{"formula": "NiAs-type TiTe", "xc": "RPA@PBEsol", "remark": "doubtful: it includes the strain energy of another functional's geometry", "formation energy per atom [eV atom⁻¹]": -0.73}
{"formula": "orthorhombic CaCl₂", "sg": "Pnnm", "xc": "r²SCAN+rVV10", "ΔE_hull [meV per atom]": 10, "cohesive energy per atom [eV atom⁻¹]": 4.41, "density [g cm⁻³]": 2.24, "experimental value": "cohesive energy 1217.4 kJ/mol (298 K, enthalpy of atomisation at 298.15 K), density 2.15 g/cm³ (hydrophilite)"}
{"formula": "monoclinic Al₄SiO₈", "sg": "C2/m", "case": "antisite aluminum on the silicon sublattice (AlSi)", "xc": "DD-RSH-CAM", "remark": "further charges may be stable", "transition level ε(1−/0) measured from the VBM [eV]": 2.41, "transition level ε(1−/0) measured down from the CBM [eV]": 6.48}
{"formula": "tetragonal CaNiCuSi₂", "sg": "I4̄m2", "case": "neutral missing copper atom (VCu), supercell of 25 atoms", "xc": "HSE06 hybrid DFT", "DOS near E_F (about ±0.4 eV) [states/eV per atom]": 0.379}